HSE06 hybrid DFT gives a random alloy of ZnGe<sub>x</sub>Si<sub>1−x</sub>P<sub>2</sub> (x = 0.875) (space group I-42d) a theoretical band gap with SOC of 1.89 eV, a theoretical smallest valence-to-conduction band separation at the same k-point of 2.03 eV and a theoretical bowing parameter b of the energy gap of 0.08 eV. r²SCAN+rVV10 predicts that monoclinic Na<sub>2</sub>Pa<sub>2</sub>PuSe<sub>6</sub> (space group C2/m) has a theoretical band gap with SOC of 0.00 eV. r2SCAN meta-GGA predicts that MgGa6Sn (space group P4/mmm) has a theoretical band gap with SOC of 0.00 eV. r2SCAN meta-GGA predicts that tetragonal CaHfIr<sub>2</sub> (space group P4/mmm) has a theoretical band gap with SOC of 0.00 eV. r2SCAN meta-GGA gives Ca2Pt6As (space group C2/m) a theoretical band gap with SOC of 0.00 eV. r²SCAN+rVV10 predicts that rhombohedral Sb<sub>2</sub>AsTe (space group R-3m) has a theoretical band gap with SOC of 0.00 eV. r2SCAN meta-GGA predicts that hexagonal Y<sub>3</sub>Mg<sub>3</sub>PtCuGa (space group P-6) has a theoretical band gap with SOC of 0.00 eV. HSE06 hybrid DFT gives hexagonal LaAgSn (space group P6<sub>3</sub>mc) a theoretical band gap with SOC of 0.00 eV. r²SCAN+rVV10 gives monoclinic YAg<sub>2</sub>Te<sub>3</sub> (space group C2/m) a theoretical band gap with SOC of 0.00 eV. r2SCAN meta-GGA predicts that orthorhombic WFeCo (space group Imma) has a theoretical band gap with SOC of 0.00 eV. r2SCAN meta-GGA gives orthorhombic Ca<sub>3</sub>Pd<sub>3</sub>Au (space group Cmcm) a theoretical band gap with SOC of 0.00 eV. r²SCAN+rVV10 predicts that monoclinic tantalum iridium tetratelluride (TaIrTe<sub>4</sub>) (space group Cm) has a theoretical band gap with SOC of 0.00 eV.